Calculated properties

formula, symmetry, theory, volume [Å³ per atom]
Ba4O7W, P2_1/c, HSE06, 17.4